cubic ReO<sub>3</sub> [Pm-3m], -0.75% uniaxial strain along [110]
functional: PET-OMAD-S (machine-learned potential)
energy relative to the unstrained cell: 0.563 meV/atom
uniaxial stress, positive in tension: -1.796 GPa

LaB<sub>6</sub> [Pm-3m], -2.4% biaxial strain in the (001) plane
functional: PET-OMat-S (machine-learned potential)
energy relative to the unstrained cell: 18.38 meV/atom
mean in-plane stress, positive in tension: -12.83 GPa

zinc-blende BP [F-43m], +1% uniaxial strain along [111], other dimensions held
functional: TPSS
energy relative to the unstrained cell: 1.435 meV/atom
uniaxial stress, positive in tension: 4.008 GPa

B1 NaCl, +1.6% uniaxial strain along [110]
functional: PET-OMat-S (machine-learned potential)
energy relative to the unstrained cell: 0.626 meV/atom
uniaxial stress, positive in tension: 0.530 GPa

monoclinic InGaAl2AsP2Sb [Pm], +1.5% [001]/[010] shear strain
functional: DFT-PBEsol
energy relative to the unstrained cell: 0.474 meV/atom
shear stress: 0.419 GPa

Ba<sub>2</sub>N [R-3m], +6.75% shear strain between [11-20] and [0001]
functional: PET-MAD-S 1.6 (machine-learned potential)
energy relative to the unstrained cell: 1.542 meV/atom
shear stress: 0.215 GPa

MgO [Fm-3m], +3% shear strain between [110] and [001]
functional: MACE-MPA-0 (machine-learned potential)
energy relative to the unstrained cell: 3.682 meV/atom
shear stress: 4.081 GPa

AuAgPb<sub>3</sub> [C2], -4.5% uniaxial strain along [001], other dimensions held
functional: DFT-PBEsol
remark: doubtful
energy relative to the unstrained cell: 12.52 meV/atom

beta-Mg<sub>3</sub>As<sub>2</sub>, -2% biaxial strain in the (10-10) plane
functional: PET-MAD-S 1.6+D3(BJ) (machine-learned potential)
energy relative to the unstrained cell: 5.601 meV/atom
mean in-plane stress, positive in tension: -2.187 GPa

rock-salt TaC [Fm-3m], +1% biaxial strain in the (001) plane
functional: SevenNet-l3i5 (machine-learned potential)
energy relative to the unstrained cell: 4.992 meV/atom
mean in-plane stress, positive in tension: 6.987 GPa

ZnO [F-43m], +2.4% uniaxial strain along [110]
functional: PET-MAD-S 1.6 (machine-learned potential)
energy relative to the unstrained cell: 2.079 meV/atom
uniaxial stress, positive in tension: 2.409 GPa

B<sub>2</sub>NP [P3m1], +0.75% biaxial strain in the (0001) plane
functional: DFT-PBEsol
energy relative to the unstrained cell: 1.557 meV/atom
mean in-plane stress, positive in tension: 4.006 GPa